{"formula": "Mg5ZnO6", "sg": "C2/m", "case": "Li on Zn's site", "xc": "r2SCAN with HSE06 band edges", "remark": "further charges may be stable", "number of unpaired electrons (q = 0)": 1, "number of unpaired electrons (q = -1)": 0.00}
{"formula": "CdO2", "sg": "Pa-3", "case": "on the lattice of MgO2", "xc": "r2SCAN+rVV10", "calculated lowest direct band-gap energy E_dir [eV]": 2.549}
{"formula": "PdSc2Si2", "sg": "C2/m", "xc": "optB86b-vdW", "remark": "doubtful: it includes the strain energy of another functional's geometry", "E_f [eV per atom]": -0.9}
{"formula": "Sn2PtS6", "case": "neutral Sn-on-S antisite (next to 3 Sn) in a sheet, 27-atom cell", "xc": "HSE12", "remark": "doubtful", "electron affinity (EA) [eV]": 5.2}
{"formula": "HfLaF7", "sg": "P21", "xc": "r2SCAN", "electron density-of-states effective mass [m_e]": 29, "effective conduction band density of states (300 K) [cm^-3]": 4e+21, "E_CB2 − E_CB1 [eV]": 0.00, "hole mass [m_e]": 23, "m_h* (DOS) [m_e]": 17, "effective valence band density of states (300 K) [cm^-3]": 1.7e+21}
{"formula": "SnAgTm", "sg": "P63mc", "case": "mobile electrons", "xc": "r2SCAN+SOC", "remark": "The undoped crystal's own electrons and holes change the coefficient by 10 μV/K or more up to 10²¹ per cm³ at 300 K, up to 10²¹ at 600 K and up to 10²¹ at 900 K, and the second set's often at heavier doping and lower temperature too. Those values hang on the overlap, and on giving electrons and holes the same relaxation time. r2SCAN can close a real gap. In the DFT code and without spin-orbit coupling, HSE06 gives these bands no gap", "(S²σ/τ)_max at T = 300 K [×10¹⁰ W/(m K² s)]": 1.7, "(S²σ/τ)_max at T = 600 K [×10¹⁰ W/(m K² s)]": 6.8, "(S²σ/τ)_max at T = 900 K [×10¹⁰ W/(m K² s)]": 14}
{"formula": "La4Si2O7Se3", "sg": "I41/amd", "case": "vacant Si site, growth conditions giving the lowest defect formation energy", "xc": "r2SCAN with HSE06 band edges", "remark": "further charges may be stable", "E_form (E_F at midgap) [eV]": 2.38}
{"formula": "ordered Ba0.5Sr0.5Te", "sg": "P4/mmm", "xc": "r2SCAN", "lattice constant a [Å]": 4.880, "unit cell dimension c [Å]": 6.900, "crystallographic density D_x [g/cm³]": 4.851, "average distance from each atom to its closest neighbor [Å]": 3.450, "d_min(Sr–first shell) [Å]": 3.450, "largest Sr–ligand distance in the first coordination shell [Å]": 3.451}
{"formula": "ZnGaInO4", "sg": "P2/m", "case": "Zn on the Ga site neighboring a Hf atom occupying an In lattice site, ordered alloy structure", "xc": "r2SCAN", "charge-state transition level (+/0) referenced to the VBM [eV]": -0.09}
{"formula": "Cd2SrGe2", "sg": "I4/mmm", "xc": "r2SCAN", "mean Bader atomic volume of strontium [Å^3]": 20.5, "mean Bader atomic volume of cadmium [Å^3]": 22.7, "mean Bader atomic volume of germanium [Å^3]": 26.9}
{"formula": "ZnTi3N2", "sg": "P63/mmc", "xc": "r2SCAN+D3(BJ)", "electronic DOS in a window of about ±0.4 eV centered on the Fermi energy [states/eV per atom]": 0.490}
{"formula": "BiK2Rb", "sg": "Fm-3m", "xc": "r2SCAN+rVV10", "E_hull [meV/atom]": 0.0, "atomisation energy per atom [eV per atom]": 1.83, "crystallographic density D_x [g/cm³]": 3.89, "DFT+SOC formation energy [eV per atom]": -0.506}
{"formula": "hexagonal La2O3", "sg": "P-3m1", "case": "Si on La's site next to interstitial H", "xc": "r2SCAN", "metastable charge-state transition level (2+/+) referenced to the VBM [eV]": 3.83, "metastable charge-state transition level (+/0) referenced to the VBM [eV]": 1.70}
{"formula": "Al2Cu3Ni", "sg": "Cmmm", "xc": "r2SCAN", "bare Drude plasma energy [eV]": 7.30, "lowest unscreened intraband plasma energy over electric-field directions [eV]": 6.99, "lowest plasmon energy ħω_pl [eV]": 17.14, "localised surface plasmon Q factor (−ε_1/ε_2) for 633 nm light": 0.04, "solar absorptance α_s (opaque) [%]": 30, "T_vis of a 10 nm film [%]": 27}
{"formula": "SrPdAl6", "sg": "P4/mmm", "xc": "r2SCAN", "bare Drude plasma energy [eV]": 5.02, "lowest unscreened intraband plasma energy over electric-field directions [eV]": 3.97, "lowest plasmon energy ħω_pl [eV]": 14.21, "solar absorptance α_s (opaque) [%]": 40, "T_vis of a 10 nm film [%]": 20, "spectral width of the hyperbolic regime [eV]": 0.00}
{"formula": "SnBeTl2Te4", "sg": "I-42m", "xc": "r2SCAN+rVV10 shifted to the HSE06 gap", "calculated absorption onset energy minus bandgap [eV]": 0.38, "photon energy hν at the 10 per micron onset of direct absorption [eV]": 1.83, "α at 589 nm (direct transitions only) [per μm]": 19, "ideal solar conversion efficiency of a 0.5 micron thick PV cell without phonon-assisted absorption [%]": 21.3}